Calculated properties

Na3La2TmTe6 (C2/m) | r2SCAN+rVV10 | average volume per atom: 32.9 Å³ per atom
Zn4Ga3Al5O16 (P1) | HSE06 | average volume per atom: 9.8 Å³ per atom
EuSn2Br6 (R-3m) | r2SCAN+rVV10 | average volume per atom: 34.3 Å³ per atom
YIn4GaN6 (Pmc21) | r2SCAN | average volume per atom: 15.2 Å³ per atom
Pt2Ge2TeSe (P21), 2 + 2 superlattice | r2SCAN | average volume per atom: 19.7 Å³ per atom
CuPtCo2O4 (P2/c) | r2SCAN | average volume per atom: 10.1 Å³ per atom
MgGa2Se4 (I-4) | r2SCAN | average volume per atom: 25.6 Å³ per atom
CsTa13GaTe4 (Pmmm) | r2SCAN | average volume per atom: 22.8 Å³ per atom
Nb4CN (Cmmm) | r2SCAN+D3(BJ)-ATM | average volume per atom: 13.9 Å³ per atom
SrCa7Ni4 (P1), +4.5% biaxial strain in the (100) plane | MACE-MPA-0 (machine-learned potential) | average volume per atom: 31.5 Å³ per atom
RbMg4P2Sb (P4/mmm) | r2SCAN+D3(BJ) | average volume per atom: 26.1 Å³ per atom
PdGe13Si17P (P1) | r2SCAN | average volume per atom: 21.0 Å³ per atom